Ba2MnF7 [P-1] / r2SCAN+U / conventional cell volume (20 atoms): 317.0 Å³
YBiAl2O6 [P-3m1] / GGA-PBE / unit cell volume (Z = 1): 125.9 Å³
ZrPCl [Pmmn] / vdW-DF3-opt2 / conventional cell volume (Z = 2): 139.9 Å³ / volume per atom: 23.32 Å³
Ba4CaZn [P4/mmm] / GGA-PBEsol / conventional cell volume: 276.4 Å³ / number of atoms in the cell: 6
ZrCrSi4C6 [Pmm2] / r²SCAN / unit cell volume (12 atoms): 137.0 Å³
Zr2Nb2Ge3 [C2/m] / GGA-PBEsol / unit cell volume: 252.0 Å³ / number of atoms in the cell: 14
Sr8Ga8O19 [Cm] / r²SCAN / unit cell volume: 949.9 Å³ / number of atoms in the cell: 70
rock-salt SnTe [Fm-3m] / GGA-PBEsol / cell volume V (Z = 4): 247.4 Å³